| formula | theory | remark | result |
|---|---|---|---|
| LaPb3 on c-BN(110) | r2SCAN with HSE06 band edges | this method failed its lab check | E_c − E_F at the interface 2.76 eV; E_F − E_v at the interface 3.02 eV |
| SrSn2As2 (0001) on CaZnF4 (112) | r2SCAN+rVV10 with HSE06 band edges | this method failed a lab check: a barrier's change between two metals on one substrate | E_c − E_F at the interface 1.78 eV; E_F − E_v at the interface 6.04 eV |
| Ta (110)/Ca-terminated CaTiO3 (010) (orthorhombic perovskite type) | r2SCAN+rVV10 with HSE06 band edges | - | E_c − E_F at the interface 0.18 eV |
| Si (100) with an Y5Si3 overlayer, with Se segregated at the interface | r2SCAN with HSE06 band edges | this method failed its lab check | E_c − E_F at the interface 0.15 eV; E_F − E_v at the interface 0.97 eV |
| 3C-SiC (110) with a Zr2Ag overlayer | r2SCAN with HSE06 band edges | this method failed its lab check | E_c − E_F at the interface 0.60 eV; E_F − E_v at the interface 1.62 eV |
| Si (100) with a Ti3AlC2 overlayer | r2SCAN with HSE06 band edges | this method failed its lab check | E_c − E_F at the interface 0.25 eV; E_F − E_v at the interface 0.87 eV |
| P63/mmc Cd(10-10) on F-43m BeTe(110) | r2SCAN+rVV10 with HSE06 band edges | this method failed a lab check: a barrier's change between two metals on one substrate | E_c − E_F at the interface 1.29 eV; E_F − E_v at the interface 1.09 eV |
| CoSi2 on CdSe(10-10) | r2SCAN with HSE06 band edges | this method failed a lab check: a barrier's change between two contacts on one III–V crystal; this method failed a lab check: a barrier's change between two nitrides or other such compounds on Si or Ge | E_c − E_F at the interface -0.00481 eV; E_F − E_v at the interface 1.42 eV |